| compound | symmetry | case | method | result |
|---|---|---|---|---|
| orthorhombic NdNiSi₂ | Cmcm, no. 63 | - | r²SCAN | Im ε_inter at ħω = 0.5 eV 33; Im ε_inter at ħω = 0.75 eV 20; Im ε_inter at ħω = 1 eV 15; Im ε_inter at ħω = 1.25 eV 17; Im ε_inter at ħω = 1.5 eV 19; Im ε_inter at ħω = 2 eV 18 |
| monoclinic BaBi₂B₄O₁₀ | P2₁/c, no. 14 | F_O center, site 4e at 0.44 0.12 0.41 | r2SCAN with HSE06 band edges | N_unpaired (q = +1) 0.00; N_unpaired (q = 0) 1; N_unpaired (q = -1) 0.00 |